DFT (r2SCAN) run on Tl4Nb4O13 (Pmma) finished: density = 7.74 g/cm^3, ΔE vs. competing phases = -1 meV atom⁻¹, cohesive energy per atom = 5.63 eV/atom